DFT results

| Crystal | Space group | Functional | Remark | Result |
|---|---|---|---|---|
| Mn7AsP3 | No. 187 | PET-OMat-S (machine-learned potential) | - | cell volume V 137.3 Å³; number of formula units Z 1 |
| LuTeCl | No. 129 | DFT (r2SCAN) | - | cell volume V 146.2 Å³; number of formula units Z 2; volume per atom 24.37 Å³ |
| Pb5S6 | No. 12 | DFT (r2SCAN) | - | cell volume V 595.9 Å³; number of atoms in the cell 22 |
| Zr2Ge | P4/nmm | DFT-PBEsol | - | cell volume V (Z = 2) 117.2 Å³ |
| PbGe | F-43m | revTPSS | - | cell volume V (Z = 4) 258.8 Å³; volume per atom 32.35 Å³ |
| BaCu2S2 | No. 164 | PET-OMAD-S (machine-learned potential) | - | cell volume V (5 atoms) 96.61 Å³ |
| GdRh2Si2 | No. 139 | DFT-PBE | - | cell volume V (10 atoms) 166.7 Å³ |
| LiCu2VF7 | No. 15 | PBE+U | - | cell volume V (Z = 4) 577.3 Å³ |
| Ag2InCl3 | No. 71 | rMS-RPBEl | doubtful: it relaxed to a cell whose proportions differ from the given one's by over 8% | cell volume V (Z = 2) 336.0 Å³ |
| BaTe4O9 | No. 15 | DFT (r2SCAN) | - | cell volume V 1920 Å³; number of atoms in the cell 112 |
| RhSbS | P213 | hybrid DFT (HSE06) | - | cell volume V 218.0 Å³; number of formula units Z 4; volume per atom 18.16 Å³ |
| gallium vanadate | No. 65 | PW91 | - | cell volume V 123.4 Å³; number of atoms in the cell 12 |
| SiO2 | P6222 | revPBE | - | cell volume V 128.0 Å³; number of atoms in the cell 9 |
| CaY2Ag2O5 | Immm | DFT (r2SCAN) | - | cell volume V (Z = 2) 294.0 Å³ |
| Sn4SiGe3 | No. 156 | DFT (r2SCAN) | - | cell volume V 227.2 Å³; number of formula units Z 1; volume per atom 28.40 Å³ |
| Li2CuAs | No. 225 | PBE+D4 | - | cell volume V 209.0 Å³; number of atoms in the cell 16 |
| Na2SnSi3O9 | P63/m | hybrid DFT (HSE06) | - | cell volume V (30 atoms) 381.0 Å³ |
| InTa2S4 | No. 25 | DFT (r2SCAN) | - | cell volume V 154.4 Å³; number of formula units Z 1 |
| rocksalt lead telluride | No. 225 | PET-MAD-S 1.6 (machine-learned potential) | - | cell volume V (8 atoms) 281.2 Å³ |
| WMoN2 | P3m1 | PET-OMat-S (machine-learned potential) | - | cell volume V 47.47 Å³; number of formula units Z 1 |
| CoPd2Si6 | No. 164 | DFT (r2SCAN) | - | cell volume V 131.5 Å³; number of atoms in the cell 9 |
| Al2Si2O7 | No. 12 | DFT (r2SCAN) | - | cell volume V 215.2 Å³; number of formula units Z 2 |
| Sc2Mg2C | R-3m | DFT (r2SCAN) | - | cell volume V (hexagonal axes) 301.9 Å³; number of atoms in the cell 15 |
| ordered Ta0.5Nb0.5C | No. 187 | DFT-PBEsol | - | cell volume V (4 atoms) 51.47 Å³ |